Computed values

formula; symmetry; method; remark; ΔH_mix relative to SnFBr (P21/m) and PbFBr (P21/m) [meV atom⁻¹]
monoclinic Sn₃PbF₄Br₄; Cm; SOGGA; doubtful: it includes the strain energy of another functional's geometry; -0.054